DFT results

Calculations on Hf7AlN2 (Fm-3m) with PET-MAD-S 1.6 (machine-learned potential) yield a G$_{Hill}$ of 80.19 GPa, an isotropic Young's modulus in the Voigt–Reuss–Hill (VRH) scheme of 201.6 GPa, an elastic constant C$_{11}$ of 236.0 GPa, an elastic constant C$_{12}$ of 89.47 GPa, an elastic constant C$_{44}$ of 85.19 GPa and a VRH Poisson's ratio of 0.257.